Calculated properties

Sc2NbB6 (scandium niobium boride) (space group P6/mmm) by DFT-r2SCAN => N(E) within ~0.2 eV of EF 0.169 states/eV per atom
Ta-Co-Al compound Ta2Co3Al (space group Cmmm) by SOGGA => N(E) within ~0.2 eV of EF 0.957 states/eV per atom
Sr-Ga compound Sr2Ga3 (space group Fdd2), (100) facet, slab thickness = 13.0 Å by SG4 => N(E) within ~0.2 eV of EF 0.664 states/eV per atom
GaBiS2 (gallium bismuth sulfide) (space group P2/c) by DFT-PBEsol => N(E) within ~0.2 eV of EF 0.123 states/eV per atom, isotropic shear modulus μ (Hill approximation) 21.16 GPa, Hill-averaged Young's modulus 57.91 GPa, Voigt-Reuss-Hill Poisson ratio ν_VRH 0.369, longitudinal wave speed cL in a polycrystal 3.981 km/s, polycrystalline shear wave velocity 1.816 km/s